* LiMnCl6 in C2/m: HSE06 (remark: doubtful) hole mass (harmonic mean over directions) 1.092 m_e
* Pb1 S1 in P63mc, biaxially strained by +2% in the (0001) plane, cell otherwise fixed: r2SCAN-L hole mass (harmonic mean over directions) 0.652 m_e [expt.: unstrained Pb1 S1 (Fm-3m): hole mass = 0.1 m_e]
* Br2 Cl4 Ti1 Y1 in P1: HSE06+D3(BJ) (remark: doubtful) hole mass (harmonic mean over directions) 5.791 m_e
* Ga2Al3P2Sb3 in R3m: SOGGA hole mass (harmonic mean over directions) 0.158 m_e
* Hf2 Se8 Ti1 Zr1 in C2/m: r2SCAN hole mass (harmonic mean over directions) 0.236 m_e
* B1 Ga3 N8 Y4 in P3m1: r2SCAN hole mass (harmonic mean over directions) 2.747 m_e
* Ba3 O1 P2 Zn1 in P4/mmm, under 1.5 GPa pressure: HLE17 hole mass (harmonic mean over directions) 0.503 m_e
* O6 Sb1 Sc1 Sr2 in R-3: r2SCAN+D3(BJ)-ATM hole mass (harmonic mean over directions) 2.175 m_e
* C2As2F12N2Te4 in P21/c: r2SCAN+D3(BJ) (remark: doubtful) hole mass (harmonic mean over directions) 4.177 m_e
* Br1 Cs2 I4 O1 Ta1 in I4mm: WC (remark: doubtful) hole mass (harmonic mean over directions) 0.627 m_e
* Bi2 Ge1 Te4 in R-3m, -3.6% uniaxial strain parallel to [11-20]: TASK (remark: doubtful) hole mass (harmonic mean over directions) 0.190 m_e
* C10H10O4S2 in P-1: rVV10 hole mass (harmonic mean over directions) 1.522 m_e
* Al2 Cd1 O4 in P-42m: r2SCAN (remark: doubtful) hole mass (harmonic mean over directions) 4.584 m_e
* Cl4 Cs2 Mn1 in I4/mmm: HISS (remark: not the ground state) hole mass (harmonic mean over directions) 0.625 m_e, shear modulus (Hill average) 9.11 GPa, Young's modulus (Hill average) 23.73 GPa, elastic constant C11 37.82 GPa, elastic constant C12 10.77 GPa, elastic constant C13 11.76 GPa
* cubic perovskite KTaO3, biaxially strained by +2% in the (110) plane, cell otherwise fixed: GLLB-SC (remark: doubtful) hole mass (harmonic mean over directions) 1.693 m_e
* Cl2 I1 In1 Li2 in I-42m: LDA (remark: doubtful) hole mass (harmonic mean over directions) 1.170 m_e
* H3 Na2 Rb1 in Immm: LDA (remark: doubtful) hole mass (harmonic mean over directions) 1.478 m_e
* Bi1 O9 Pb2 Sc1 Sn2 in Cmmm: BLYP (remark: doubtful) hole mass (harmonic mean over directions) 1.558 m_e
* Br3 Cd1 In1 in Pnma: PBEsol hole mass (harmonic mean over directions) 1.620 m_e
* K2 Na1 Nb1 O4 in I-4: r2SCAN (remark: doubtful) hole mass (harmonic mean over directions) 4.415 m_e
* Ag2HgSiSTe3 in Cm: r2SCAN hole mass (harmonic mean over directions) 0.229 m_e, shear modulus (Hill average) 12.31 GPa, Young's modulus (Hill average) 32.67 GPa, Poisson's ratio (Hill average) 0.328, longitudinal speed of sound in a polycrystal 2.811 km/s
* Na2InGaSe4 in I-4: r2SCAN+D3(BJ)-ATM hole mass (harmonic mean over directions) 0.545 m_e, highest zone-centre vibration of the computed cell 253.2 cm⁻¹, energy of mixing from NaGaSe2 and NaInSe2 in the I-42d structure 2.032 meV/atom
* HIrS2 in R3m: PBEsol hole mass (harmonic mean over directions) 0.922 m_e
* Bi2 Li2 Pb1 Sr1 in P-3m1: r2SCAN hole mass (harmonic mean over directions) 0.195 m_e, median energy of the optical transitions 1.808 eV